crystal  symmetry  system  method  result
TaV₄Mo₅  P4/mmm  -  DFT (r2SCAN)  interband contribution to ε2 at 0.5 eV 58; interband contribution to ε2 at 0.75 eV 33; interband contribution to ε2 at 1 eV 30; interband contribution to ε2 at 1.25 eV 29; interband contribution to ε2 at 1.5 eV 29; interband contribution to ε2 at 2 eV 26
AgInTeS  I2₁2₁2₁  uniaxial [100] strain of +2%, laterally clamped  HSE06@PBE  theoretical Eg 1.03 eV
Ca₃MgIn₃  C2/m  -  DFT (r2SCAN)  mean Bader effective charge QB of Ca 1.35 e; mean Bader effective charge QB of Mg 1.22 e; mean Bader effective charge QB of In -1.76 e
SrPtSn₂  Cmcm  -  DFT (r2SCAN)  electric field gradient Vzz at Sr 3.04 ×10²¹ V/m²; electric field gradient asymmetry η at the strontium nucleus 0.24; magnitude of e²qQ/h at the Sr site 22.4 MHz; Sr NQR frequency ν_NQR (highest line) 3.71 MHz
ordered WSe₀.₅STe₀.₅  Cm  -  r²SCAN+rVV10  hole effective mass (harmonic mean over directions) 1.842 m0; highest Γ-point phonon frequency of the simulation cell 416.8 1/cm; mixing enthalpy with respect to Imm2 W₂S₃Te and Imm2 W₂Se₃Te 5.652 meV/atom
DyOF  P4/nmm  -  DFT (r2SCAN)  shear modulus μ 60 GPa; modulus of elasticity 159 GPa
In₂WN₄  I4̄2d  -  hybrid DFT (HSE06)  HSE06 hole complexity factor 1.5; hole mass mh along the lowest-mass direction with the HSE06 hybrid functional 1.96 m0; maximum effective mass of holes over all directions with the HSE06 hybrid functional 2.10 m0; min[E_VB1(k) − E_VB2(k)] for the top two valence bands near the VBM (HSE06) 0.02 eV; assured hole Fermi surface complexity factor (HSE06) 1.5; assured HSE06 hole DOS effective mass 2.71 m0
ordered In₀.₂₅Al₀.₇₅As  P4̄3m  mobile electrons  r²SCAN + spin-orbit coupling  absolute Seebeck coefficient S(T = 300 K) at doping level N = 1e+18 cm⁻³ -480 uV/K; absolute Seebeck coefficient S(T = 300 K) at doping level N = 1e+19 cm⁻³ -286 uV/K; absolute Seebeck coefficient S(T = 300 K) at doping level N = 1e+20 cm⁻³ -127 uV/K; absolute Seebeck coefficient S(T = 300 K) at doping level N = 1e+21 cm⁻³ -40 uV/K
Zr₄Be₂Si₂C₇  P3̄m1  -  DFT (r2SCAN)  magnetization M 0.00 Bohr magnetons per atom
La (001) deposited on V-ended V₃Si (111)  -  -  r²SCAN+rVV10  ideal work of separation 2.61 J m⁻²; interfacial work of adhesion (bounded above by 2γ of the metal) 1.68 J m⁻²; wetting angle 0 deg; interfacial distance 1.94 Å
NiGa₂  I4/mmm  -  DFT (r2SCAN)  ħω_p 6.65 eV; RMS Fermi velocity 8.40 ×10⁵ m/s; λ × ρ0 9.58 ×10⁻¹⁶ Ω m²; smallest principal plasma frequency 5.68 eV; largest intraband plasma frequency 7.08 eV; ρλ along the most favorable axis 8.44 ×10⁻¹⁶ Ω m²
Ca₃AgAl₃Si₂  P6̄2m  -  DFT (r2SCAN)  reflectivity for light of wavelength 450 nm 55 %; reflectivity for light of wavelength 550 nm 60 %; reflectivity for light of wavelength 633 nm 57 %; reflectivity for light of wavelength 650 nm 55 %
Ba2AgScO4  P4/mmm  at 300 K  DFT (r2SCAN)  50% thermal conductivity accumulation frequency 59 1/cm; 90% thermal conductivity accumulation frequency 350 1/cm
thortveitite-type Sc₂Si₂O₇  -  -  r²SCAN+D3(BJ)  theoretical maximum bandgap in the neighbourhood of the Fermi energy 4.988 eV; theoretical HOMO-LUMO gap 4.988 eV
Zr₃Ru₆SnGe₂  Immm  -  PET-OMat-S (machine-learned potential)  modulus of rigidity (Hill average) 97.92 GPa; VRH-averaged elastic modulus E 252.2 GPa; highest Γ-point phonon frequency of the simulation cell 245.5 1/cm; mixing enthalpy with respect to Fm3̄m ZrRu₂Sn and Fm3̄m ZrRu₂Ge 8.766 meV/atom; Poisson's ratio (Hill) 0.288; aggregate compressional wave velocity VP 5.757 km s⁻¹
RuSi₂Se₂  P2₁/c  -  DD-r²SCANH with spin-orbit coupling  DD-r²SCANH Eg(min. direct) − Eg(fundamental) 0.15 eV
Ni₇InP₂  I4/mmm  -  DFT (r2SCAN)  Ni 3d partial density of states at the Fermi level per eV per Ni atom 0.59; In 5s partial density of states at the Fermi level per eV per In atom 0.065; In 5p partial density of states at the Fermi level per eV per In atom 0.16; P 3p partial density of states at the Fermi level per eV per P atom 0.39
PbTeF₆  P2₁/c  -  DFT (r2SCAN)  per-atom electron population of the occupied Te(5p) states 1.5; centroid of the occupied Te 5p PDOS (E_VBM = 0) -4.84 eV; per-atom electron population of the occupied F(2p) states 5.6; centroid of the occupied F 2p PDOS (E_VBM = 0) -3.15 eV
CuAu₆Zn₃  P2₁/m  -  DFT (r2SCAN)  cell volume per atom 15.8 Å³ per atom
Pd₃(AsO₄)₂  P1̄  -  DFT (r2SCAN)  electron effective mass at 16° from the c axis 1.0 m0; conduction-band effective mass 27° off the bc-plane normal 2.2 m0; me* at 13° from [110] 30 m0
ordered Cd₀.₆Zn₀.₄S₀.₆Te₀.₄  I4̄m2  -  Stillinger-Weber (force field)  modulus of rigidity (Hill average) 31.30 GPa; VRH-averaged elastic modulus E 80.82 GPa; single-crystal elastic constant C11 109.3 GPa; single-crystal elastic constant C12 37.64 GPa; single-crystal elastic constant C13 48.16 GPa; single-crystal elastic constant C33 94.39 GPa
HgSbAs  R3m  (0001) surface, ending in Sb over As and, on the other side, ending in Hg over As  r²SCAN+rVV10  surface energy γ̄ (mean of top and bottom surfaces) 0.23 J m⁻²; average isotropic surface stress (positive = tensile) 0.6 N/m
CuSbS₃  R3̄  Va_S  r²SCAN+rVV10 with HSE06 band edges  N_unpaired (q = +2) 0.00; N_unpaired (q = +1) 1
tetragonal MnFeAs  P4/nmm  -  DFT (r2SCAN)  magnetization 0.74 T; spin polarization P at the Fermi energy -54 %